Q: What does r2SCAN+rVV10 give for Ag2SO4(011) with a FeCo(110) overlayer (remark: this method failed a lab check: work of separation)?
A: The work of separation per unit area is 1.74 J/m2.

Q: What does r2SCAN+rVV10 give for Fm-3m Na2Te(111) on P63/mmc MoTe2(0001)?
A: The work of separation per unit area is 0.251 J/m2, the d_min (film–substrate) is 3.22 angstrom and the dipole-induced potential shift at the interface is -0.316 eV.

Task: estimate the r2SCAN+rVV10 result for SrCuAs(11-20) with a ZrSi2(021) overlayer, fit 3 (remark: this method failed a lab check: work of separation).
Answer: work of separation per unit area 1.44 J/m2

Task: estimate the r2SCAN+rVV10 result for Cu2S(100) with a MnPt(110) overlayer (remark: this method failed a lab check: work of separation).
Answer: work of separation per unit area 2.14 J/m2

Q: What does r2SCAN+rVV10 give for LuNbO4(110) with a Mg(10-11) overlayer (remark: this method failed a lab check: work of separation)?
A: The work of separation per unit area is 0.962 J/m2.

Task: estimate the r2SCAN+rVV10 result for ZrSiO4(110) with a MnO(100) overlayer.
Answer: work of separation per unit area 0.950 J/m2, d_min (film–substrate) 2.07 angstrom and dipole-induced potential shift at the interface -0.830 eV

Q: What does r2SCAN+rVV10 give for CdGeAs2(100) with a ZnSnAs2(100) overlayer, fit 3?
A: The work of separation per unit interface area is 1.63 J/m2, the closest approach of atoms across the junction is 2.43 angstrom and the dipole-induced energy shift at the interface is 0.06 eV.

Task: estimate the r2SCAN+rVV10 result for Bi3Se4(0001) with a Ti5Si3(0001) overlayer.
Answer: work of separation per unit area 2.71 J/m2, d_min (film–substrate) 2.44 angstrom and junction contact potential -1.76 eV

Task: estimate the r2SCAN+rVV10 result for BeS(110) with a Ti5Se4(100) overlayer (remark: this method failed a lab check: work of separation).
Answer: work of separation per unit area 0.709 J/m2

Q: What does r2SCAN+rVV10 give for MgF2(100) with a Ba2SnO4(001) overlayer?
A: The work of separation per unit area is 0.256 J/m2, the d_min (film–substrate) is 2.77 angstrom and the dipole-induced potential shift at the interface is -0.188 eV.

Task: estimate the r2SCAN+rVV10 result for NbGa3(001) with a LaCd(100) overlayer.
Answer: work of separation per unit area 3.01 J/m2, d_min (film–substrate) 3.08 angstrom and junction contact potential -1.70 eV

Task: estimate the r2SCAN+rVV10 result for Cu(110) with a PtAl(110) overlayer, fit 3.
Answer: work of separation per unit area 3.49 J/m2, d_min (film–substrate) 2.40 angstrom and junction contact potential 0.339 eV

Q: What does r2SCAN+rVV10 give for Fm-3m VN(100) on P4/nmm SnO(001) (remark: this method failed a lab check: work of separation)?
A: The work of separation per unit area is 0.39 J/m2.

Task: estimate the r2SCAN+rVV10 result for Co2Si(100) with a WC(10-11) overlayer.
Answer: work of separation per unit area 5.38 J/m2, d_min (film–substrate) 1.87 angstrom and junction contact potential -0.223 eV

Task: estimate the r2SCAN+rVV10 result for Sc2O2S(0001) with a LaSeF(10-10) overlayer.
Answer: work of separation per unit area 0.551 J/m2, d_min (film–substrate) 2.02 angstrom and dipole-induced potential shift at the interface 0.00104 eV

Q: What does r2SCAN+rVV10 give for cubic TaN(100) with a TiSi2(111) [Fddd] overlayer?
A: The work of separation per unit area is 1.82 J/m2, the d_min (film–substrate) is 2.03 angstrom and the junction contact potential is 1.50 eV.

Q: What does r2SCAN+rVV10 give for P63/mmc Ru(10-11) on Fm-3m Au(111)?
A: The work of separation per unit area is 3.45 J/m2, the d_min (film–substrate) is 2.68 angstrom and the junction contact potential is -0.17 eV.

Task: estimate the r2SCAN+rVV10 result for rhombohedral InSe(0001) with a Bi2Te3(0001) overlayer.
Answer: work of separation per unit area 0.203 J/m2, d_min (film–substrate) 3.59 angstrom and dipole-induced potential shift at the interface -0.0137 eV

Q: What does r2SCAN+rVV10 give for BaB2Se6(001) with a Cu(111) overlayer, fit 2 (remark: this method failed a lab check: work of separation)?
A: The work of separation per unit area is 0.936 J/m2.

Task: estimate the r2SCAN+rVV10 result for TiAl3(001) with a MgCu2(100) overlayer.
Answer: work of separation per unit area 2.92 J/m2, d_min (film–substrate) 2.35 angstrom and junction contact potential -0.01 eV

Q: What does r2SCAN+rVV10 give for P-4m2 InGaAs2(001) [zincblende (100)] on Fm-3m NaBr(100)?
A: The work of separation per unit area is 0.47 J/m2, the d_min (film–substrate) is 3.03 angstrom and the dipole-induced potential shift at the interface is 0.71 eV.

Q: What does r2SCAN+rVV10 give for TlF3(101) with a ZnAs(100) overlayer?
A: The work of separation per unit area is 1.91 J/m2, the d_min (film–substrate) is 1.80 angstrom and the dipole-induced potential shift at the interface is -1.44 eV.

Task: estimate the r2SCAN+rVV10 result for Si3Ge(210) [diamond structure (310)] with a Pb2ZrTiO6(100) [perovskite (110)] overlayer.
Answer: work of separation per unit area 1.95 J/m2 and d_min (film–substrate) 1.68 angstrom

Q: What does r2SCAN+rVV10 give for AgYTe2(101) with a GaSb(111)A overlayer?
A: The work of separation per unit area is 0.813 J/m2, the d_min (film–substrate) is 2.61 angstrom and the dipole-induced potential shift at the interface is -0.332 eV.